Simulation summary

WPd12 [Im-3] was studied in r2SCAN-L, where its unit cell volume (26 atoms) equals 412.1 Å³ and its volume per atom equals 15.85 Å³.
Within DFT (PBE), BeTe [F-43m] is found to have a unit cell volume (8 atoms) of 181.9 Å³.
Within PET-OMAD-S+D3(BJ) (machine-learned potential), WS2 [P63/mmc] is found to have a unit cell volume of 99.16 Å³ and a number of formula units Z of 2.
Within DFT (r2SCAN), beta-CrO<sub>4</sub>P is found to have a unit cell volume (24 atoms) of 247.0 Å³ and a volume per atom of 10.29 Å³.
monoclinic Mo<sub>2</sub>O<sub>8</sub>Zr [C2/c, #15] was studied in DFT (r2SCAN), where its unit-cell volume (Z = 4) equals 575.0 Å³.
Within DFT (r2SCAN), orthorhombic LaNiO<sub>4</sub>Sr [Cmcm, #63] is found to have a unit cell volume of 360.6 Å³ and a number of formula units Z of 4.
Within vdW-DF-cx, 4Hc-TaSe2 [P63mc] is found to have a volume of the unit cell (Z = 4) of 256.1 Å³.
Within DFT (r2SCAN), cubic AuPdPtSn [F-43m, #216] is found to have a volume of the conventional unit cell of 271.2 Å³, a number of formula units Z of 4 and a volume per atom of 16.95 Å³.
Within DFT (PBEsol), tetragonal Cu<sub>2</sub>GeInLa [P4/nmm, #129] is found to have a unit-cell volume of 190.3 Å³ and a number of atoms in the cell of 10.
Within MACE-MPA-0 (machine-learned potential), triclinic AlGaLi<sub>2</sub>SSe<sub>3</sub> [P1, #1] is found to have a unit cell volume of 183.6 Å³ and a number of formula units Z of 1.
tetragonal I<sub>4</sub>Li<sub>2</sub>Zn [I-4, #82] was studied in r2SCAN+rVV10, where its conventional cell volume (14 atoms) equals 471.0 Å³.
orthorhombic N<sub>8</sub>Nb<sub>3</sub>Ta<sub>5</sub> [Amm2, #38] was studied in r2SCAN+SOC, where its cell volume V equals 339.6 Å³ and its number of formula units Z equals 2.
Sr4Bi2O [I4/mmm] was studied in r2SCAN+rVV10, where its unit cell volume (14 atoms) equals 436.2 Å³.
Within MACE-MPA-0 (machine-learned potential), Ta2Ti3Pt3 [Cmmm] is found to have a unit cell volume (Z = 2) of 259.2 Å³.
tetragonal Fe<sub>2</sub>S<sub>6</sub>Te [P4<sub>2</sub>/mnm, #136] was studied in PET-OMat-S (machine-learned potential), where its unit cell volume equals 341.5 Å³ and its number of atoms in the cell equals 18.
demicheleite-(Br) (BiBrS) was studied in vdW-DF2, where its unit-cell volume equals 378.2 Å³, its number of atoms in the cell equals 12 and its volume per atom equals 31.52 Å³.
Within DFT (LDA), AsGa2AlP4 [P-4m2] is found to have a unit cell volume of 166.7 Å³ and a number of formula units Z of 1.
Within DFT (r2SCAN), monoclinic CrIr<sub>3</sub>KP<sub>4</sub> [P2, #3] is found to have a unit cell volume (Z = 1) of 207.4 Å³.
monoclinic Ag<sub>2</sub>MnSb<sub>2</sub>Se<sub>6</sub> [C2/c, #15] was studied in MACE-MPA-0 (machine-learned potential), where its unit cell volume (44 atoms) equals 1095 Å³ and its volume per atom equals 24.90 Å³.
InBP2 [R3m] was studied in DFT (r2SCAN), where its unit cell volume (hexagonal axes) equals 219.2 Å³ and its number of formula units Z equals 3.
Within optB88-vdW, monoclinic NiSO<sub>4</sub>·H<sub>2</sub>O [C2/c, #15] is found to have a cell volume (36 atoms) of 343.4 Å³.
orthorhombic Pb<sub>3</sub>Si<sub>3</sub>Sn<sub>2</sub> [Amm2, #38] was studied in DFT (LDA), where its unit-cell volume (16 atoms) equals 460.9 Å³.
Within r2SCANh, monoclinic BaCClNS [P2<sub>1</sub>/m, #11] is found to have a conventional cell volume of 235.1 Å³, a number of formula units Z of 2 and a volume per atom of 23.51 Å³.
rhombohedral CsF<sub>3</sub>Sr [R-3c, #167] was studied in DFT (PBEsol), where its conventional cell volume (hexagonal axes) equals 629.2 Å³ and its number of atoms in the cell equals 30.